DFT results

| Compound | Symmetry | System | Theory | Remark | Result |
|---|---|---|---|---|---|
| (100)-oriented GaRuSbO₆ surface | P4₂nm | 3 O termination above GaRuSb | r²SCAN | - | moment within spheres of topmost atoms (Ru) 1.05 μB |
| tusionite (MnSn(BO₃)₂) | - | (0001) surface, half a plane of Mn termination above BO₃ | r2SCAN+U | - | moment within spheres of topmost atoms (Mn) 3.95 μB |
| (100)-oriented V₃Sn surface | Pm-3n | half a plane of V termination above V₂Sn | r²SCAN | - | moment within spheres of topmost atoms (V) 2.14 μB |
| (111)-oriented CaCuO₂ surface | Cmmm | half a plane of O termination above O and CaCu | r²SCAN | - | moment within spheres of topmost atoms (Cu) 0.05 μB |
| CrAs (chromium arsenide) | P6₃/mmc | (10-10) surface, As termination above 2 Cr | r²SCAN | - | moment within spheres of topmost atoms (Cr) 2.96 μB |
| (10-14)-oriented ZnNiO₂ surface | R-3m | ZnNiO₂ termination above ZnNiO₂ | r2SCAN+U | - | moment within spheres of topmost atoms (Ni) 1.67 μB |
| (100)-oriented Mn₂Fe₂₁B₆ surface | Fm-3m | half a plane of Mn termination above B | r²SCAN | - | moment within spheres of topmost atoms (Mn) 4.06 μB; moment within spheres of topmost atoms (Fe) 2.92 μB |
| (10-10)-oriented Nd₃BeCrS₇ surface | P6₃ | Nd termination above S, S and BeS | r²SCAN | 4f moments left out | moment within spheres of topmost atoms (Cr) 2.65 μB |
| (10-10)-oriented Sr₃Cr₂MoO₉ surface | P-3m1 | half a plane of O termination above SrCrO, 2 O and SrMoO | r2SCAN+U | - | moment within spheres of topmost atoms (Cr) 1.43 μB |
| (100)-oriented Co₄B₆O₁₃ surface | I-43m | half a plane of B termination above 2 Co | r2SCAN+U | - | moment within spheres of topmost atoms (Co) 2.33 μB |
| SrNi(SeO4)2 | R-3 | (10-14) surface, ending in O over O and O | r2SCAN+U | - | moment within spheres of topmost atoms (Ni) 1.70 μB |